First-principles data

At the HISS+SOC level, TaNbW₁₀ (space group P1̄) shows a density of states within about 0.4 eV of the Fermi energy of 0.221 states/eV per atom and a ΔE_mix vs. C2/m TaW₅ and C2/m NbW₅ of -0.012 meV/atom. At the optPBE-vdW level, Hf₄CN₂ (space group P1̄) shows a density of states within about 0.4 eV of the Fermi energy of 0.293 states/eV per atom.